DFT results

strontium cadmium oxide Sr3CdO4 in Pm-3m, no. 221 | DFT (r2SCAN) | volume of the unit cell: 128.9 Å³ | number of atoms in the cell: 8 | volume per atom: 16.11 Å³
AgAl in P4/nmm | EAM (force field) | volume of the unit cell (Z = 2): 69.67 Å³